{"formula": "GaSnO(BO3)", "sg": "Pnma", "case": "holes", "xc": "r2SCAN+SOC", "S (300 K, doping 1e+18 cm⁻³) [μV K⁻¹]": 584, "S (300 K, doping 1e+19 cm⁻³) [μV K⁻¹]": 386, "S (300 K, doping 1e+20 cm⁻³) [μV K⁻¹]": 196, "S (300 K, doping 1e+21 cm⁻³) [μV K⁻¹]": 55}
{"formula": "ilmenite-type AsLiO₃", "case": "mobile electrons", "xc": "HSE06+SOC", "S (300 K, doping 1e+18 cm⁻³) [μV K⁻¹]": -414, "S (300 K, doping 1e+19 cm⁻³) [μV K⁻¹]": -223, "S (300 K, doping 1e+20 cm⁻³) [μV K⁻¹]": -75}
{"formula": "AgGaSeTe", "sg": "Cc, No. 9", "case": "mobile electrons", "xc": "r2SCAN+SOC", "remark": "The undoped crystal's own electrons and holes change the coefficient by 10 μV/K or more up to 10¹⁸ per cm³ at 900 K, and the second set's often at heavier doping and lower temperature too. Those values hang on the gap, and on giving electrons and holes the same relaxation time. r2SCAN usually makes a gap too narrow. HSE06 gives these bands a gap of 1.20 eV", "S (300 K, doping 1e+18 cm⁻³) [μV K⁻¹]": -196, "S (300 K, doping 1e+19 cm⁻³) [μV K⁻¹]": -64}
{"formula": "As₄Cd₂GeSn", "sg": "I4̄, No. 82", "case": "holes in the valence band", "xc": "r2SCAN+SOC", "remark": "The undoped crystal's own electrons and holes change the coefficient by 10 μV/K or more up to 10¹⁸ per cm³ at 300 K, up to 10¹⁹ at 600 K and up to 10²⁰ at 900 K, and the second set's often at heavier doping and lower temperature too. Those values, of which some even have their sign reversed, hang on the gap, and on giving electrons and holes the same relaxation time. r2SCAN usually makes a gap too narrow. HSE06 gives these bands a gap of 0.39 eV", "S (300 K, doping 1e+18 cm⁻³) [μV K⁻¹]": 128, "S (300 K, doping 1e+19 cm⁻³) [μV K⁻¹]": 201, "S (300 K, doping 1e+20 cm⁻³) [μV K⁻¹]": 101, "S (300 K, doping 1e+21 cm⁻³) [μV K⁻¹]": 40}
{"formula": "GeLi₂O₃", "sg": "Cmc2₁, No. 36", "case": "mobile electrons", "xc": "r2SCAN+SOC", "S (300 K, doping 1e+18 cm⁻³) [μV K⁻¹]": -413, "S (300 K, doping 1e+19 cm⁻³) [μV K⁻¹]": -221, "S (300 K, doping 1e+20 cm⁻³) [μV K⁻¹]": -73}
{"formula": "As₂BaMgSr", "sg": "Cmc2₁, No. 36", "case": "mobile electrons", "xc": "r2SCAN+SOC", "S (300 K, doping 1e+18 cm⁻³) [μV K⁻¹]": -397, "S (300 K, doping 1e+19 cm⁻³) [μV K⁻¹]": -208, "S (300 K, doping 1e+20 cm⁻³) [μV K⁻¹]": -68, "S (300 K, doping 1e+21 cm⁻³) [μV K⁻¹]": -35}
{"formula": "beta-InSe", "case": "mobile electrons", "xc": "HSE06+SOC", "S (300 K, doping 1e+18 cm⁻³) [μV K⁻¹]": -234, "S (300 K, doping 1e+19 cm⁻³) [μV K⁻¹]": -82}
{"formula": "ordered SnSe₀.₅S₁.₅", "sg": "Cm, No. 8", "case": "mobile electrons", "xc": "r2SCAN+SOC", "S (300 K, doping 1e+18 cm⁻³) [μV K⁻¹]": -546, "S (300 K, doping 1e+19 cm⁻³) [μV K⁻¹]": -350, "S (300 K, doping 1e+20 cm⁻³) [μV K⁻¹]": -166, "S (300 K, doping 1e+21 cm⁻³) [μV K⁻¹]": -46}
{"formula": "AgMgF3", "sg": "R-3c", "case": "electrons", "xc": "HSE06+SOC", "S (300 K, doping 1e+18 cm⁻³) [μV K⁻¹]": -403, "S (300 K, doping 1e+19 cm⁻³) [μV K⁻¹]": -212, "S (300 K, doping 1e+20 cm⁻³) [μV K⁻¹]": -67}
{"formula": "Cs2Al2Si3O10", "sg": "Fdd2", "case": "holes", "xc": "HSE06+SOC", "S (300 K, doping 1e+18 cm⁻³) [μV K⁻¹]": 677, "S (300 K, doping 1e+19 cm⁻³) [μV K⁻¹]": 479, "S (300 K, doping 1e+20 cm⁻³) [μV K⁻¹]": 284, "S (300 K, doping 1e+21 cm⁻³) [μV K⁻¹]": 103}
{"formula": "MgO₆Sr₂Te", "sg": "C2/m, No. 12", "case": "mobile electrons", "xc": "r2SCAN+SOC", "S (300 K, doping 1e+18 cm⁻³) [μV K⁻¹]": -391, "S (300 K, doping 1e+19 cm⁻³) [μV K⁻¹]": -201, "S (300 K, doping 1e+20 cm⁻³) [μV K⁻¹]": -63}
{"formula": "Ag₂BInS₄", "sg": "I4̄, No. 82", "case": "holes in the valence band", "xc": "r2SCAN+SOC", "S (300 K, doping 1e+18 cm⁻³) [μV K⁻¹]": 593, "S (300 K, doping 1e+19 cm⁻³) [μV K⁻¹]": 396, "S (300 K, doping 1e+20 cm⁻³) [μV K⁻¹]": 212, "S (300 K, doping 1e+21 cm⁻³) [μV K⁻¹]": 87}
{"formula": "AgHg₂InS₄", "sg": "I4̄2m, No. 121", "case": "holes in the valence band", "xc": "r2SCAN+SOC", "remark": "The undoped crystal's own electrons and holes change the coefficient by 10 μV/K or more up to 10¹⁹ per cm³ at 600 K and up to 10²⁰ at 900 K, and the second set's often at heavier doping and lower temperature too. Those values, of which some even have their sign reversed, hang on the gap, and on giving electrons and holes the same relaxation time. r2SCAN usually makes a gap too narrow. HSE06 gives these bands a gap of 0.90 eV", "S (300 K, doping 1e+18 cm⁻³) [μV K⁻¹]": 486, "S (300 K, doping 1e+19 cm⁻³) [μV K⁻¹]": 307, "S (300 K, doping 1e+20 cm⁻³) [μV K⁻¹]": 161, "S (300 K, doping 1e+21 cm⁻³) [μV K⁻¹]": 66}
{"formula": "CaPdSeO6", "sg": "P312", "case": "electrons", "xc": "r2SCAN+SOC", "S (300 K, doping 1e+18 cm⁻³) [μV K⁻¹]": -721, "S (300 K, doping 1e+19 cm⁻³) [μV K⁻¹]": -523, "S (300 K, doping 1e+20 cm⁻³) [μV K⁻¹]": -327, "S (300 K, doping 1e+21 cm⁻³) [μV K⁻¹]": -151}
{"formula": "AuNaO₂", "sg": "Cmcm, No. 63", "case": "mobile electrons", "xc": "HSE06+SOC", "S (300 K, doping 1e+18 cm⁻³) [μV K⁻¹]": -555, "S (300 K, doping 1e+19 cm⁻³) [μV K⁻¹]": -358, "S (300 K, doping 1e+20 cm⁻³) [μV K⁻¹]": -173, "S (300 K, doping 1e+21 cm⁻³) [μV K⁻¹]": -52}
{"formula": "CaTi(BO3)2", "sg": "R-3", "case": "holes", "xc": "r2SCAN+SOC", "S (300 K, doping 1e+18 cm⁻³) [μV K⁻¹]": 696, "S (300 K, doping 1e+19 cm⁻³) [μV K⁻¹]": 498, "S (300 K, doping 1e+20 cm⁻³) [μV K⁻¹]": 304, "S (300 K, doping 1e+21 cm⁻³) [μV K⁻¹]": 138}
{"formula": "O₃Te", "sg": "Pnna, No. 52", "case": "holes in the valence band", "xc": "r2SCAN+SOC", "S (300 K, doping 1e+18 cm⁻³) [μV K⁻¹]": 658, "S (300 K, doping 1e+19 cm⁻³) [μV K⁻¹]": 460, "S (300 K, doping 1e+20 cm⁻³) [μV K⁻¹]": 266, "S (300 K, doping 1e+21 cm⁻³) [μV K⁻¹]": 108}
{"formula": "Ag₂CdO₄", "sg": "I4₁/amd, No. 141", "case": "mobile electrons", "xc": "r2SCAN+SOC", "remark": "The undoped crystal's own electrons and holes change the coefficient by 10 μV/K or more up to 10¹⁸ per cm³ at 600 K and up to 10¹⁹ at 900 K, and the second set's often at heavier doping and lower temperature too. Those values hang on the gap, and on giving electrons and holes the same relaxation time. r2SCAN usually makes a gap too narrow. HSE06 gives these bands a gap of 1.99 eV", "S (300 K, doping 1e+18 cm⁻³) [μV K⁻¹]": -656, "S (300 K, doping 1e+19 cm⁻³) [μV K⁻¹]": -457, "S (300 K, doping 1e+20 cm⁻³) [μV K⁻¹]": -261, "S (300 K, doping 1e+21 cm⁻³) [μV K⁻¹]": -78}
{"formula": "ordered Ga₀.₈Al₀.₂Sb", "sg": "R3m, No. 160", "case": "mobile electrons", "xc": "HSE06+SOC", "S (300 K, doping 1e+18 cm⁻³) [μV K⁻¹]": -177, "S (300 K, doping 1e+19 cm⁻³) [μV K⁻¹]": -149, "S (300 K, doping 1e+20 cm⁻³) [μV K⁻¹]": -80}
{"formula": "Sn₃Sr₅", "sg": "I4/mcm, No. 140", "case": "holes in the valence band", "xc": "r2SCAN+SOC", "remark": "The undoped crystal's own electrons and holes change the coefficient by 10 μV/K or more up to 10²¹ per cm³ at 300 K, up to 10²¹ at 600 K and up to 10²¹ at 900 K, and the second set's often at heavier doping and lower temperature too. Those values, of which some even have their sign reversed, hang on the overlap, and on giving electrons and holes the same relaxation time. r2SCAN can close a real gap. HSE06 gives these bands no gap", "S (300 K, doping 1e+18 cm⁻³) [μV K⁻¹]": -9, "S (300 K, doping 1e+20 cm⁻³) [μV K⁻¹]": 23, "S (300 K, doping 1e+21 cm⁻³) [μV K⁻¹]": 50}
{"formula": "norsethite BaC₂MgO₆", "sg": "R3̄m, No. 166", "case": "holes in the valence band", "xc": "HSE06+SOC", "S (300 K, doping 1e+18 cm⁻³) [μV K⁻¹]": 600, "S (300 K, doping 1e+19 cm⁻³) [μV K⁻¹]": 402, "S (300 K, doping 1e+20 cm⁻³) [μV K⁻¹]": 212, "S (300 K, doping 1e+21 cm⁻³) [μV K⁻¹]": 63}
{"formula": "SrSc2O4", "sg": "Cmcm", "case": "electrons", "xc": "HSE06+SOC", "S (300 K, doping 1e+18 cm⁻³) [μV K⁻¹]": -464, "S (300 K, doping 1e+19 cm⁻³) [μV K⁻¹]": -269, "S (300 K, doping 1e+20 cm⁻³) [μV K⁻¹]": -103, "S (300 K, doping 1e+21 cm⁻³) [μV K⁻¹]": -27}
{"formula": "O₁₀Sn₂Ti₃", "sg": "Cmm2, No. 35", "case": "mobile electrons", "xc": "HSE06+SOC", "S (300 K, doping 1e+18 cm⁻³) [μV K⁻¹]": -504, "S (300 K, doping 1e+19 cm⁻³) [μV K⁻¹]": -308, "S (300 K, doping 1e+20 cm⁻³) [μV K⁻¹]": -132, "S (300 K, doping 1e+21 cm⁻³) [μV K⁻¹]": -43}
{"formula": "K₃MoO₇P", "sg": "C2/m, No. 12", "case": "holes in the valence band", "xc": "r2SCAN+SOC", "remark": "The holes are so heavy that they may hop rather than move in bands, which the calculation assumes", "S (300 K, doping 1e+18 cm⁻³) [μV K⁻¹]": 737, "S (300 K, doping 1e+19 cm⁻³) [μV K⁻¹]": 539, "S (300 K, doping 1e+20 cm⁻³) [μV K⁻¹]": 339, "S (300 K, doping 1e+21 cm⁻³) [μV K⁻¹]": 129}
{"formula": "MgZnO2", "sg": "Pmc21", "case": "holes", "xc": "HSE06+SOC", "S (300 K, doping 1e+18 cm⁻³) [μV K⁻¹]": 718, "S (300 K, doping 1e+19 cm⁻³) [μV K⁻¹]": 520, "S (300 K, doping 1e+20 cm⁻³) [μV K⁻¹]": 323, "S (300 K, doping 1e+21 cm⁻³) [μV K⁻¹]": 141}
{"formula": "HfO₆Ti₂", "sg": "C2/m, No. 12", "case": "holes in the valence band", "xc": "HSE06+SOC", "S (300 K, doping 1e+18 cm⁻³) [μV K⁻¹]": 634, "S (300 K, doping 1e+19 cm⁻³) [μV K⁻¹]": 440, "S (300 K, doping 1e+20 cm⁻³) [μV K⁻¹]": 272, "S (300 K, doping 1e+21 cm⁻³) [μV K⁻¹]": 158}
{"formula": "Ag₂F₇InMg weberite", "case": "holes in the valence band", "xc": "HSE06+SOC", "remark": "The holes are so heavy that they may hop rather than move in bands, which the calculation assumes", "S (300 K, doping 1e+18 cm⁻³) [μV K⁻¹]": 838, "S (300 K, doping 1e+19 cm⁻³) [μV K⁻¹]": 640, "S (300 K, doping 1e+20 cm⁻³) [μV K⁻¹]": 441, "S (300 K, doping 1e+21 cm⁻³) [μV K⁻¹]": 242}
{"formula": "orthorhombic Br₃CsPb", "case": "holes in the valence band", "xc": "r2SCAN+SOC", "S (300 K, doping 1e+18 cm⁻³) [μV K⁻¹]": 655, "S (300 K, doping 1e+19 cm⁻³) [μV K⁻¹]": 458, "S (300 K, doping 1e+20 cm⁻³) [μV K⁻¹]": 267, "S (300 K, doping 1e+21 cm⁻³) [μV K⁻¹]": 108}
{"formula": "Sr2CaTe3", "sg": "P-3m1", "case": "electrons", "xc": "r2SCAN+SOC", "S (300 K, doping 1e+18 cm⁻³) [μV K⁻¹]": -484, "S (300 K, doping 1e+19 cm⁻³) [μV K⁻¹]": -288, "S (300 K, doping 1e+20 cm⁻³) [μV K⁻¹]": -116, "S (300 K, doping 1e+21 cm⁻³) [μV K⁻¹]": -30}
{"formula": "LiBa2AlS4", "sg": "P21/m", "case": "electrons", "xc": "r2SCAN+SOC", "S (300 K, doping 1e+18 cm⁻³) [μV K⁻¹]": -413, "S (300 K, doping 1e+19 cm⁻³) [μV K⁻¹]": -222, "S (300 K, doping 1e+20 cm⁻³) [μV K⁻¹]": -73}
{"formula": "BaYAgS3", "sg": "Cmcm", "case": "holes", "xc": "r2SCAN+SOC", "S (300 K, doping 1e+18 cm⁻³) [μV K⁻¹]": 492, "S (300 K, doping 1e+19 cm⁻³) [μV K⁻¹]": 300, "S (300 K, doping 1e+20 cm⁻³) [μV K⁻¹]": 149, "S (300 K, doping 1e+21 cm⁻³) [μV K⁻¹]": 65}
{"formula": "CDy₃In", "sg": "Pm3̄m, No. 221", "case": "mobile electrons", "xc": "r2SCAN+SOC", "remark": "The undoped crystal's own electrons and holes change the coefficient by 10 μV/K or more up to 10²⁰ per cm³ at 300 K, up to 10²⁰ at 600 K and up to 10²¹ at 900 K, and the second set's often at heavier doping and lower temperature too. Those values hang on the overlap, and on giving electrons and holes the same relaxation time. r2SCAN can close a real gap. In the DFT code and without spin-orbit coupling, HSE06 gives these bands no gap", "S (300 K, doping 1e+18 cm⁻³) [μV K⁻¹]": -45, "S (300 K, doping 1e+19 cm⁻³) [μV K⁻¹]": -48, "S (300 K, doping 1e+20 cm⁻³) [μV K⁻¹]": -64, "S (300 K, doping 1e+21 cm⁻³) [μV K⁻¹]": -36}